Compound; Functional; Remark; Threshold shift [V]; Added thickness [Å]; Energy per cation from its crystalline oxide [eV]
amorphous SiO₂/predominantly crystalline HfO₂ with an oxide layer of 75% ytterbium and 25% indium; r2SCAN meta-GGA; a learned potential made the glass; -0.165; 2.435; 0.207